DFT results

YAu5 (P-62m) was studied in hybrid DFT (HSE06), where its cell volume V equals 114.7 Å³ and its number of formula units Z equals 1. Within hybrid DFT (HSE06), Al2Cu2TeSe3 (#5) is found to have a cell volume V of 372.8 Å³ and a number of formula units Z of 2. Within DFT (r2SCAN), Ca5Si2As6 (#55) is found to have a cell volume V of 617.8 Å³ and a number of formula units Z of 2. Within DFT (r2SCAN), HfSnSe4 (P4122) is found to have a cell volume V (24 atoms) of 644.9 Å³.